DFT results

SiSe$_{2}$ [P2$_{1}$/c, No. 14], iridium on the silicon site (IrSi) (site 2 of 2), 1 out of 8 / BEEF-vdW (remark: doubtful) / net spin magnetization integrated over the cell 1 μB
Sm$_{5}$Si$_{3}$C [P6$_{3}$/mcm, No. 193] / r2SCAN (remark: 4f moments left out) / net magnetization 0.00 μB/atom
Ti5NbCN5 [P3m1], neutral C interstitial, 48-atom cell, from the pure elements / r2SCAN / formation enthalpy 7.09 eV
Rb$_{3}$AsO$_{3}$S [P2$_{1}$/m, No. 11] / r2SCAN / effective mass of electrons 0.45 m0
cubic CdS(110)/tetragonal AlGaAs$_{2}$(100) [zincblende (110)] interface, lattice match 3 / r2SCAN+rVV10 with dielectric-dependent hybrid r2SCAN band edges (remark: this method missed its lab check) / ΔE$_{v}$ (CdS relative to AlGaAs$_{2}$) -1.46 eV / ΔE$_{c}$ (CdS relative to AlGaAs$_{2}$) -0.71 eV
Mg$_{4}$Zr$_{3}$ [I4/mmm, No. 139] / r2SCAN / modulus of elasticity in shear 34 GPa / modulus of elasticity in tension 85 GPa
Ti$_{4}$Ru$_{5}$Al [P4/mmm, No. 123] / r2SCAN / a-axis lattice constant 3.056 Å / length of lattice vector c 15.21 Å
Ba$_{2}$Ag$_{7}$Ga$_{2}$ [C2/m, No. 12] / r2SCAN / reflectance (λ = 450 nm) 61 % / reflectance (λ = 550 nm) 66 % / reflectance (λ = 633 nm) 67 % / reflectance (λ = 650 nm) 67 %
Hg$_{2}$CdZnS$_{4}$ [I$\bar{4}$2m, No. 121], lithium on the cadmium site (LiCd), defect formation energy minimized over growth conditions / r2SCAN with HSE06 band edges / formation energy (charge +1, Fermi level at VBM) 0.48 eV / formation energy (charge -1, Fermi level at VBM) 1.01 eV
chalcopyrite CdGeAs2 [I-42d], Pt substituting for Ge, 1 in 8 / PBEsol / substitution energy 0.76 eV
YBS$_{3}$O$_{12}$ [C2/c, No. 15], fluorine on the oxygen site (FO), 8f position, fractional coordinates 0.02, 0.11, 0.12, synthesis conditions most favouring the defect / r2SCAN with HSE06 band edges / formation energy (charge +1, Fermi level at VBM) -1.74 eV / formation energy (charge 0, Fermi level at VBM) 1.48 eV / formation energy (charge -1, Fermi level at VBM) 4.85 eV
Ba2Ga2As2P [C2/m] / r2SCAN+rVV10 / principal EFG component V$_{zz}$ at the Ba site 9.92 ×10²¹ V/m² / asymmetry parameter of the electric field gradient at Ba 0.61 / magnitude of C$_{Q}$(Ba) 56.6 MHz / highest Ba NQR frequency 30.0 MHz / principal EFG component V$_{zz}$ at the Ga site -2.42 ×10²¹ V/m² / asymmetry parameter of the electric field gradient at Ga 0.00